Calculations on Ba2IrS (P2_1/m) with r2SCAN+rVV10 yield a reflectance (450 nm) of 32 %, a reflectance (550 nm) of 32 %, a reflectance (633 nm) of 33 % and a reflectance (650 nm) of 33 %.
Calculations on KRhHfS3 (P2_1/m) with r2SCAN meta-GGA yield a reflectance (450 nm) of 27 %, a reflectance (550 nm) of 21 %, a reflectance (633 nm) of 19 % and a reflectance (650 nm) of 19 %.